First-principles data

formula, space group, functional, remark, result
cubic PbCoRhTi, F-43m, PBEsol, not the ground state, conventional cell volume (Z = 4) 244.8 Å³
half-Heusler LiMgBi, F-43m, r2SCAN+rVV10, -, cell volume (Z = 4) 306.2 Å³; volume per atom 25.52 Å³
orthorhombic YInTe2, Cccm, PBEsol, -, conventional cell volume 463.8 Å³; number of formula units Z 4; volume per atom 28.99 Å³
La2NiSiSe6, P4/mmm, r2SCAN, -, unit cell volume (10 atoms) 226.5 Å³; volume per atom 22.65 Å³
monoclinic ZnBa2Ge, P21/m, r2SCAN, -, unit cell volume 278.3 Å³; number of atoms in the cell 8
SnGeSi2O8, Cmm2, LDA, -, unit-cell volume (24 atoms) 218.9 Å³
tetragonal scheelite BiVO4, I41/a, r2SCANh, -, unit-cell volume (Z = 4) 302.4 Å³
cubic AlFe3, Fm-3m, EAM (force field), -, unit cell volume 200.6 Å³; number of formula units Z 4
orthorhombic MoHf2C2N, Imm2, HSE06, -, cell volume V (Z = 2) 137.3 Å³
rhombohedral Ir3Se8, R-3, r2SCAN, -, "conventional cell volume (hexagonal axes, Z = 3) 653.4 Å³"
LiTaCo2H6, P4/mmm, r2SCAN, -, unit cell volume 66.20 Å³; number of formula units Z 1
triclinic C8H5BrN2O6, P-1, r2SCAN+D3(BJ), -, volume of the unit cell (44 atoms) 490.5 Å³
LuHfTaO6, P-1, HSE06, -, conventional cell volume (Z = 4) 420.8 Å³
RuIr, I41/amd, PBEsol, -, cell volume (8 atoms) 109.6 Å³
orthorhombic Cd4SSeTe2, Pmm2, PET-MAD-S 1.6 (machine-learned potential), -, volume of the conventional unit cell 198.7 Å³; number of atoms in the cell 8; volume per atom 24.84 Å³
rhombohedral SrLi2Hg2P2, R-3m, r2SCAN, -, "unit cell volume (hexagonal axes, Z = 3) 440.5 Å³; volume per atom 20.98 Å³"
orthorhombic ZnMgO2, Cmmm, revTPSS, -, cell volume 200.6 Å³; number of formula units Z 4
orthorhombic ZnPdRuCa2, Imm2, PET-OMat-S (machine-learned potential), -, volume of the conventional unit cell (Z = 2) 211.7 Å³
trigonal Al2InScN4, P3m1, PBE, -, cell volume (8 atoms) 104.2 Å³
monoclinic AlGaAsSb, P2/m, PET-OMAD-S (machine-learned potential), -, unit cell volume 210.9 Å³; number of atoms in the cell 8
triclinic CaV2P4O14, P-1, r2SCAN+U, -, volume of the conventional unit cell (21 atoms) 253.3 Å³
tetragonal Rh4VMg3, P4/mmm, PET-OMat-S (machine-learned potential), -, unit-cell volume 118.8 Å³; number of atoms in the cell 8
AlWB MAB phase, -, PBE, -, volume of the conventional unit cell 140.6 Å³; number of atoms in the cell 12
cubic GaPtMo6, Pm-3, HSE06, -, unit cell volume (8 atoms) 120.6 Å³